Calculated properties

Within PET-OMat-S (machine-learned potential), MnCo₃Fe₂Ni₂ (P4̄m2) (remark: not the ground state) is found to have a unit cell volume of 90.44 Å³ and a number of atoms in the cell of 8. Within MACE-MPA-0 (machine-learned potential), BiMnO₃ (R3m) is found to have a unit cell volume (hexagonal axes, Z = 3) of 198.2 Å³. RbCdIrCl₆ (P312) was studied in DFT (PBEsol), where its unit cell volume (Z = 1) equals 263.3 Å³. Within PET-MAD-S 1.6 (machine-learned potential), Ca₂Al₃ (Fdd2) is found to have a unit cell volume of 982.8 Å³ and a number of atoms in the cell of 40.